LaPd3(111)/GeSb2Te4(0001) junction by r²SCAN+rVV10 (remark: this method failed a lab check: work of separation) → W_sep 1.22 J m⁻²
P42/mnm TaO2(110) on Pm-3m PbTiO3(100) by r²SCAN+rVV10 (remark: this method failed a lab check: work of separation) → W_sep 1.94 J m⁻²
Rh(111) coating on Ca-terminated CaSnO3(010) by r²SCAN+rVV10 (remark: this method failed a lab check: a work of adhesion's change between two substrates) → W_sep 1.25 J m⁻², metal–substrate work of adhesion Wa (not exceeding 2σ_metal) 1.25 J m⁻², Young's contact angle 122 °
Hf3AlN(001)/hexagonal La(0001) junction by r²SCAN+rVV10 → W_sep 2.36 J m⁻², closest atomic contact across the interface 3.05 Å, junction contact potential 0.62 eV
CaMg2Sb2(0001)/Ba4As2O(101) junction by r²SCAN+rVV10 → W_sep 0.851 J m⁻², closest atomic contact across the interface 2.53 Å, interface dipole Δ 1.41 eV
Ir(111) coating on YVO4(100) by r²SCAN+rVV10 (remark: this method failed a lab check: a work of adhesion's change between two substrates) → W_sep 0.93 J m⁻², metal–substrate work of adhesion Wa (not exceeding 2σ_metal) 0.93 J m⁻², Young's contact angle 133 °
Fm-3m KF(100) on I4/mmm Na3PaF8(001) by r²SCAN+rVV10 → W_sep 0.430 J m⁻², closest atomic contact across the interface 2.12 Å, interface dipole Δ 1.03 eV
CrN(100)/InP(100) junction by r²SCAN+rVV10 → W_sep 1.18 J m⁻², closest atomic contact across the interface 2.23 Å, interface dipole Δ -0.244 eV
Fm-3m Rh(110) on P-4m2 CdZnTe2(100) [zincblende (110)] by r²SCAN+rVV10 (remark: this method failed a lab check: work of separation) → W_sep 2.47 J m⁻²
AlTi4N3(0001)/AuZn(110) junction, fit 3 by r²SCAN+rVV10 → W_sep 4.07 J m⁻², closest atomic contact across the interface 2.62 Å, junction contact potential -0.0175 eV
Cmcm NbB(001) on P63mc Ru7B3(11-20) by r²SCAN+rVV10 → W_sep 5.63 J m⁻², closest atomic contact across the interface 1.75 Å, junction contact potential -1.47 eV
P-4m2 Si3Ge(110) [diamond structure (100)] on Pm-3m SrTiO3(100), fit 2 by r²SCAN+rVV10 → W_sep 1.70 J m⁻², closest atomic contact across the interface 1.65 Å, interface dipole Δ 0.570 eV